DFT results

r2SCAN+rVV10 predicts that VS2 (P63/mmc, #194) has a layer net moment of 1 μB per formula unit, a layer thickness between outermost nuclei of 2.96 Å, a layer strain when freed of 0.0 %, a layer spacing in the crystal of 6.04 Å and a shortest contact between layers of 3.58 Å.